DFT results

Al2Rh2La (No. 129) / r2SCAN / imaginary dielectric function ε_2 (interband only) at 0.5 eV: 56 / imaginary dielectric function ε_2 (interband only) at 0.75 eV: 51 / imaginary dielectric function ε_2 (interband only) at 1 eV: 40 / imaginary dielectric function ε_2 (interband only) at 1.25 eV: 30 / imaginary dielectric function ε_2 (interband only) at 1.5 eV: 25 / imaginary dielectric function ε_2 (interband only) at 2 eV: 19
BaZnSe2O6 (No. 14) / r2SCAN / square root of the a-axis mean-square displacement of Se at 298 K: 0.109 angstrom / rms displacement of Se along the b axis at 298 K: 0.114 angstrom / root mean square atomic displacement (Se, ∥ c, 298 K): 0.108 angstrom / square root of the a-axis mean-square displacement of O at 298 K: 0.131 angstrom / rms displacement of O along the b axis at 298 K: 0.148 angstrom / root mean square atomic displacement (O, ∥ c, 298 K): 0.140 angstrom